BeCdSn2P4 (I-4) / HSE06 hybrid DFT / volume of the conventional unit cell (Z = 2): 358.9 Å³
InVO3 (R3c) / PET-OMat-S (machine-learned potential) / unit cell volume (hexagonal axes, 30 atoms): 356.3 Å³
half-Heusler titanium cobalt antimonide / r2SCAN meta-GGA / unit cell volume: 200.5 Å³ / number of atoms in the cell: 12
TiLuSi₂O₇ (C2/c, monoclinic) / DFT (PBEsol) / cell volume V (Z = 4): 517.0 Å³
Hg₂CdMgSe₄ (Pmm2, orthorhombic) / DFT (PBEsol) / unit cell volume: 226.5 Å³ / number of formula units Z: 1
GaAgPdCa (R3m, rhombohedral) / r2SCAN+SOC / unit cell volume (hexagonal axes): 251.3 Å³ / number of formula units Z: 3
Ga₂TeS₅ (P1, triclinic) / DFT (PBEsol) (remark: doubtful: two programs disagree under PBEsol) / volume of the unit cell: 202.8 Å³ / number of formula units Z: 1
Ca2CrO3I (P4/nmm) / DFT-LDA / volume of the conventional unit cell: 219.0 Å³ / number of formula units Z: 2
Bi₃AuPt (P2₁/m, monoclinic) / HSE06 hybrid DFT / cell volume V (Z = 2): 259.2 Å³
Ag2BiSbS4 (C2/m) / PET-OMat-S+D3(BJ) (machine-learned potential) / unit cell volume: 336.1 Å³ / number of formula units Z: 2
VTaCN (P-6, hexagonal) / r2SCAN meta-GGA / unit-cell volume: 128.4 Å³ / number of formula units Z: 3
Ti4MoCo (P-3m1) / r2SCAN meta-GGA / unit-cell volume: 91.92 Å³ / number of formula units Z: 1
chalcomenite (CuSeO₃·2H₂O) / r2SCAN+U / unit-cell volume (44 atoms): 445.7 Å³
TiFeLaCaO₆ (P2₁, monoclinic) / r2SCAN meta-GGA / volume of the conventional unit cell: 234.0 Å³ / number of formula units Z: 2 / volume per atom: 11.70 Å³
monoclinic Cu₂SiS₃ / HSE06 hybrid DFT / cell volume: 427.6 Å³ / number of formula units Z: 4 / volume per atom: 17.82 Å³
rutile GeO2 (P42/mnm) / SevenNet-0 (machine-learned potential) / unit-cell volume: 58.49 Å³ / number of formula units Z: 2
tin(IV) fluoride (SnF₄) (I4/mmm, tetragonal) / HSEsol / volume of the unit cell: 131.7 Å³ / number of atoms in the cell: 10
La2Pd6Si (Immm) / r2SCAN meta-GGA / unit cell volume: 338.9 Å³ / number of atoms in the cell: 18 / volume per atom: 18.83 Å³
Pb₄MgS₅ (Immm, orthorhombic) / PET-OMAD-S (machine-learned potential) / unit cell volume (20 atoms): 482.6 Å³ / volume per atom: 24.13 Å³
Sn₂Cu₂YCa (P-3m1, trigonal) / SOGGA / unit cell volume: 128.6 Å³ / number of atoms in the cell: 6
Pt2Be2Zn (P4/mbm) / revTPSS / cell volume V: 118.4 Å³ / number of atoms in the cell: 10 / volume per atom: 11.84 Å³
Bi₂GaTl (P4/mmm, tetragonal) / DFT (PBE) / unit-cell volume: 117.9 Å³ / number of formula units Z: 1
C₂₄H₁₆N₂ (P2₁/c, monoclinic) / SevenNet-l3i5+D3(BJ) (machine-learned potential) / unit cell volume: 755.0 Å³ / number of atoms in the cell: 84
La₃BaSb₃S (P-6m2, hexagonal) / DFT (PBE) / conventional cell volume: 320.7 Å³ / number of formula units Z: 1 / volume per atom: 40.09 Å³
LiAuCuGa (F-43m) / DFT (PBEsol) / unit cell volume: 220.4 Å³ / number of atoms in the cell: 16
Al₅Si₁₈C₂₀PN₄ (Pm, monoclinic) / HSEsol / cell volume V (Z = 1): 490.6 Å³
PdCo₂Mg₂Sc₅ (P4/mbm, tetragonal) / r2SCAN meta-GGA / unit cell volume: 390.8 Å³ / number of formula units Z: 2 / volume per atom: 19.54 Å³
TaTiTe₄ (P-3m1, trigonal) / rev-vdW-DF2 / volume of the unit cell (Z = 1): 159.7 Å³ / volume per atom: 26.61 Å³
AlGa₂Ru₃ (Cmmm, orthorhombic) / r2SCAN meta-GGA / cell volume V (12 atoms): 160.8 Å³
low-cristobalite aluminum phosphate (C222₁, orthorhombic) / DFT (PBE) / unit cell volume (Z = 4): 379.1 Å³
TiAsS₄ (P2/m, monoclinic) / r2SCAN+D3(BJ) / unit cell volume: 119.0 Å³ / number of formula units Z: 1
Al2Ga2NPAs2 (C2) / r2SCAN0 / unit cell volume (16 atoms): 292.2 Å³